Computed values

With HSE, we obtain for LiSrUBr6 [P-31c] a calculated band gap Eg of 3.24 eV. Calculations on CuRu2La2 [Immm, No. 71] with r²SCAN yield a Cu 3d orbital occupancy per atom of 9.7 and an occupied Cu 3d band centre relative to EF of -2.92 eV. With r²SCAN, we obtain for Ti4Ni15Sb [P4/mmm] a calculated band gap Eg of 0.00 eV. With r²SCAN, we obtain for InRh2Li [Fm-3m, No. 225] an E_form of -0.34 eV atom⁻¹.